Calculated properties

Formula, Symmetry, Method, Result
NaCrVO5, C2/c, r²SCAN+U, effective mass of holes in the c direction 0.096 m_0; mh* (⊥ bc plane) 11 m_0; effective hole mass parallel to b 16 m_0
CoPt₃O₆, "Cmmm, No. 65", r²SCAN+U, cobalt phonon band centre 169 cm⁻¹; platinum phonon band centre 193 cm⁻¹; oxygen phonon band centre 534 cm⁻¹